DFT results

r²SCAN gives Pt2MoO7 (platinum molybdenum oxide) (P-1) a total spin moment of 0.00 μB per formula unit.